Interstitial H in wolframite-type GaTaO4 (P2/c) was studied in DD-RSH-CAM (remark: further charges may be stable), where its zero-phonon line (ZPL) for hole capture at q = 0 equals 5.55 eV, its Franck-Condon shift d_FC for capture of a hole by a center of charge 0 equals 1.25 eV, its average phonon energy ⟨ħω⟩ for hole trapping at a defect of charge 0 equals 76 meV, its lower bound to the Huang-Rhys S factor for hole capture at a centre in charge state 0 equals 16.3, its classical activation energy for non-radiative capture of a hole by the defect with charge 0 equals 3.71 eV and its PL peak position for radiative hole capture by the 0 charge state equals 4.30 eV.